First-principles data

When LiAgBa2Te2F2 (space group P-4m2) is calculated with HSE, the volume is 25 Å³/atom.

When Sn substituting for Si at the NiSi2(001)/Si(001) interface (incorporated dose: 1.69x10^14 at/cm2) is calculated with r²SCAN (remark: an idealized interface; this method failed its lab check), the electron barrier is 0.19 eV and the hole barrier is 0.59 eV.

We ran HSE on Ga2Al3As5 (space group Cm) (-2.4% strain applied along the [100] axis) and found that its lowest optical phonon at the zone centre (negative if imaginary) is 75.11 cm⁻¹.

We ran r2SCAN+U on BiMn(BO3)2 (space group P-1) and found that its mean phonon frequency (Bi) is 92 cm-1, its mean phonon frequency (Mn) is 276 cm-1, its mean phonon frequency (B) is 880 cm-1 and its mean phonon frequency (O) is 476 cm-1.